First-principles data

We ran PBE0 on Cs₂HgSn₃Se₈ (P2₁2₁2₁) and found that its volume of the unit cell is 2069 Å³ and its number of formula units Z is 4.

When CoTa (Pm-3m) is calculated with PBEsol (remark: not the ground state), the volume of the unit cell is 28.03 Å³, the number of formula units Z is 1 and the volume per atom is 14.01 Å³.

When MgScAu₂ (Fm-3m) is calculated with PBEsol, the volume of the unit cell is 288.0 Å³ and the number of formula units Z is 4.

When IrCoGeSi (P21) is calculated with PBE, the volume of the unit cell is 104.5 Å³ and the number of formula units Z is 2.

When MnInF₃ (Pm-3m) is calculated with r2SCAN+U, the volume of the unit cell (5 atoms) is 76.20 Å³ and the volume per atom is 15.24 Å³.

We ran r2SCAN+rVV10 on BaSr₂ZnSi₂O₈ (P-3m1) and found that its volume of the unit cell (Z = 1) is 182.4 Å³ and its volume per atom is 13.03 Å³.

We ran r2SCAN on NdFe₂SiC (Cmcm) and found that its volume of the unit cell (Z = 4) is 289.2 Å³ and its volume per atom is 14.46 Å³.

When ZrIn₄ (Cmcm) is calculated with r2SCAN, the volume of the unit cell (20 atoms) is 459.2 Å³.

When zinc(II) oxide (ZnO) (I4/m) is calculated with PET-OMAD-S (machine-learned potential), the volume of the unit cell is 224.5 Å³ and the number of formula units Z is 8.

When LiBaVO4 (Cc) is calculated with r2SCAN+rVV10, the volume of the unit cell is 420.6 Å³ and the number of atoms in the cell is 28.

When copper(II) oxide (CuO) (P6₃mc) is calculated with MACE-MPA-0 (machine-learned potential) (remark: doubtful: it relaxed to a cell whose proportions differ from the given one's by over 8%), the volume of the unit cell is 46.17 Å³, the number of formula units Z is 2 and the volume per atom is 11.54 Å³.

We ran PBEsol on CsCuSe (Cmcm) and found that its volume of the unit cell is 425.1 Å³ and its number of atoms in the cell is 12.

When SrVF5 (P21/c) is calculated with r2SCAN+U, the volume of the unit cell (56 atoms) is 750.4 Å³ and the volume per atom is 13.40 Å³.

We ran HSE06 on Ti₅ReMo₂ (Pmm2) and found that its volume of the unit cell is 128.8 Å³ and its number of formula units Z is 1.

When Nb3VO8 (C222) is calculated with PBE, the volume of the unit cell (24 atoms) is 281.9 Å³.

We ran MACE-MPA-0 (machine-learned potential) on cubic strontium metagermanate and found that its volume of the unit cell (5 atoms) is 57.24 Å³.